First-principles data

tetragonal Li2EuGeS4 (I-42m), (110) face, terminated by a half-occupied layer of Li over S / r2SCAN meta-GGA / tensile surface stress τ averaged over in-plane directions: 0.3 N/m
trigonal La2WTe6O18 (P3c1) / r2SCAN+SOC / valence-band spin splitting Δv: 4 meV / conduction band spin-splitting energy: 11 meV / linear spin-splitting coefficient of the conduction band: 0.25 eV Å
FeSn3(PO4)6 (R3) / r2SCAN+U shifted to the HSE06 gap / calculated absorption onset relative to the band gap: 0.08 eV / threshold energy for direct absorption of 10 per micrometer: 1.19 eV / maximum theoretical PV efficiency for a 0.5-micrometer-thick absorber (direct absorption only): 27.3 %
triclinic C9H20LiN3O2S (P-1) / r2SCAN+rVV10 / E_hull: 196 meV/atom / cohesion energy: 4.16 eV atom⁻¹ / ρ_calc: 1.25 g/cc
monoclinic C16H12CdN6O4 (C2/c) / r2SCAN+rVV10 / E_hull: 205 meV/atom / cohesion energy: 5.16 eV atom⁻¹ / ρ_calc: 2.01 g/cc
AlGaAs2 (100) [zincblende (110)] contacted by Ag (110), lattice match 4 / r2SCAN+rVV10 with HSE06 band edges (remark: this method failed a lab check: a barrier's change between two metals on one substrate) / n-type Schottky barrier: 1.08 eV / p-type Schottky barrier: 0.668 eV
triclinic SrV2(P2O7)2 (P-1), at 300 K / r2SCAN+U / 50% thermal conductivity accumulation frequency: 87 cm-1 / 90% thermal conductivity accumulation frequency: 323 cm-1
cubic ScZrRuFe (F-43m) / MACE-MPA-0 (machine-learned potential) / Hill shear modulus: 66.40 GPa / Young's modulus (Voigt–Reuss–Hill average): 174.0 GPa / elastic stiffness coefficient c11: 285.7 GPa / elastic stiffness coefficient c12: 86.76 GPa / elastic stiffness coefficient c44: 50.39 GPa / polycrystalline Poisson's ratio ν (Hill average): 0.310
rhombohedral Ca2Zn17 (R-3m) / r2SCAN meta-GGA / modulus of rigidity: 47.2 GPa / Young's modulus E: 118 GPa / Poisson's ratio (μ): 0.25 / ρ_calc: 6.59 g/cc / inverse volume compressibility: 79.9 GPa / universal anisotropy index (5G_V/GR + KV/KR − 6): 0.07
monoclinic rhenium dioxide trifluoride (ReO2F3) (P2_1/c) / r2SCAN+rVV10 / electric field gradient Vzz at Re: 15.4 ×10²¹ V/m² / Re quadrupolar asymmetry parameter ηQ: 0.34 / Re quadrupolar coupling constant CQ (absolute value): 724 MHz / highest Re NQR frequency: 213 MHz
GeAs2Se4 (R-3m) / r2SCAN+SOC (remark: The undoped crystal's own electrons and holes change the coefficient by 10 μV/K or more up to 10¹⁸ per cm³ at 600 K and up to 10¹⁹ at 900 K, and the second set's often at heavier doping and lower temperature too. Those values, of which some even have their sign reversed, hang on the gap, and on giving electrons and holes the same relaxation time. r2SCAN usually makes a gap too narrow. HSE06 gives these bands a gap of 0.75 eV) / relaxation-time-normalized electrical conductivity of the undoped crystal at 300 K: 6.6e-05 ×10¹⁸ per Ω m s / relaxation-time-normalized electrical conductivity of the undoped crystal at 600 K: 0.057 ×10¹⁸ per Ω m s / relaxation-time-normalized electrical conductivity of the undoped crystal at 900 K: 0.70 ×10¹⁸ per Ω m s
AuCuBi2O2S2 (P-4m2) / r2SCAN+D3(BJ) / ρ_calc: 9.628 g/cc / ⟨dNN⟩: 2.440 Å / lattice constant a: 3.860 Å / c-axis lattice parameter: 8.967 Å / mean Au-site bond distance (CN = 8): 2.648 Å
NaFe2IO6 (R3) / vdW-DF2 / net spin moment: 0.0 Bohr magnetons per atom
V2AlC (0001) on a LaSF (001) substrate / r2SCAN+rVV10 / shortest interatomic distance across the interface: 2.31 Å / interface dipole barrier: 0.51 eV
orthorhombic ordered Cd0.5Hg0.5S (Pna2_1), (100) face, 7.2 Å film / sX-LDA / surface ionization potential (IP): 6.4 eV
tetragonal Ta4W (I4/m) / r2SCAN meta-GGA / volume per atom: 18 Å^3/atom
Rb3Cd2Cl7 (I4/mmm) / r2SCAN+rVV10 (remark: without LO-TO splitting) / maximum zone-center phonon frequency (no LO-TO splitting): 264 cm-1
orthorhombic CeSi3N5 (P2_12_12_1) / r2SCAN meta-GGA / Pugh's ratio B/G: 1.69 / speed of longitudinal sound waves: 8.18 km s⁻¹ / shear-wave speed cs: 4.71 km s⁻¹ / Debye-averaged speed of sound: 5.23 km s⁻¹ / Debye temperature TD: 685 K / κL,min: 1.9 W/mK
cubic SrZrO3 (100) on a cubic ZnS (110) substrate / r2SCAN+rVV10 / work per unit area to separate the interface into two free surfaces: 0.79 J/m^2 / shortest interatomic distance across the interface: 1.95 Å / interface dipole barrier: -2.61 eV
monoclinic Pt2CuZn6 (C2/m) / r2SCAN meta-GGA / volume per atom: 14 Å^3/atom
hexagonal SrZn2N2 (P6_3/mmc) / HSE06 hybrid DFT / volume per atom: 13 Å^3/atom
hexagonal thallium cobalt trichloride (TlCoCl3) (P6_3/mmc), -0.8% biaxial strain in the (10-10) plane / DFT (PBEsol) / minimum optical phonon frequency ω_min at the Γ point (imaginary modes negative): -140.4 cm-1
cubic HfTa3C4 (Pm-3m) / r2SCAN meta-GGA / superconducting transition temperature for μ* = 0.10: 10 K / superconducting transition temperature for μ* = 0.16: 6.2 K
tetragonal Sr2NiRhO6 (I4/m), at 300 K / r2SCAN+U / 50% thermal conductivity accumulation frequency: 88 cm-1 / 90% thermal conductivity accumulation frequency: 364 cm-1